DFT results

CsMnScTe3 (Cmcm)
functional: r2SCAN meta-GGA
conventional cell volume: 842.2 Å³
number of formula units Z: 4
volume per atom: 35.09 Å³

magnesium aluminate spinel (Fd-3m, cubic)
functional: DFT-LDA
conventional cell volume: 522.4 Å³
number of formula units Z: 8

hexagonal BaPt₆Ga₄ (P-6m2, hexagonal)
functional: r2SCAN meta-GGA
conventional cell volume: 188.5 Å³
number of formula units Z: 1

cubic Co₃AuN (Pm-3m, cubic)
functional: DFT (PBEsol)
conventional cell volume: 53.81 Å³
number of atoms in the cell: 5

Pd6Au5In (Cmmm)
functional: r2SCAN meta-GGA
conventional cell volume (Z = 2): 392.6 Å³

tetragonal NbTi₂InB (P4/mmm, tetragonal)
functional: TM
conventional cell volume (5 atoms): 81.08 Å³
volume per atom: 16.22 Å³

triclinic YCoMnO₅ (P-1, triclinic)
functional: r2SCAN+U
conventional cell volume (16 atoms): 178.1 Å³

B2 MgTl (Pm-3m, cubic)
functional: PET-OMAD-S (machine-learned potential)
conventional cell volume (2 atoms): 47.06 Å³